Simulation summary

We ran r²SCAN+rVV10 on CaZrO3 (001) on an InP (110) substrate and found that its work of separation is 1.35 J/m2, its d_min (film–substrate) is 2.14 Å and its interface dipole barrier is -1.70 eV.

When Pm-3m NiAl(110) on I-42d AgAlTe2(110), fit 2 is calculated with r²SCAN+rVV10 (remark: this method failed a lab check: work of separation), the work of separation is 1.19 J/m2.

When Mo2N (100) on a BaF2 (111) substrate is calculated with r²SCAN+rVV10 (remark: this method failed a lab check: work of separation), the work of separation is 0.74 J/m2.

When tetragonal MoO2 (100) on a MoB2 (10-14) substrate is calculated with r²SCAN+rVV10, the work of separation is 1.84 J/m2, the d_min (film–substrate) is 1.45 Å and the contact potential difference Φ(MoO2) − Φ(MoB2) is 0.514 eV.